Computed values

Task: estimate the TPSS result for Sn2Si4C3Ge3 (Pmm2) (+2% biaxial strain in the (010) plane, other dimensions held).
Answer: electronic density of states near the Fermi level (within about 0.4 eV) 0.042 states/eV per atom

Q: What does r2SCAN give for the neutral Va_Ag defect in SrPdAg₄ (F4̄3m, #216) (24-atom cell, from the pure elements)?
A: The energy of formation is 0.65 eV.

Task: estimate the r2SCAN+U result for LuWO4 (P2/c) (at 600 K).
Answer: median mean free path of heat-carrying phonons 13 nm, median group velocity of heat-carrying phonons 2.6 km s⁻¹ and median τ of heat-carrying phonons 4.8 ps

Task: estimate the r2SCAN result for Hf₂TiSe₄ (C2/m, #12).
Answer: net magnetization 0.00 μB per atom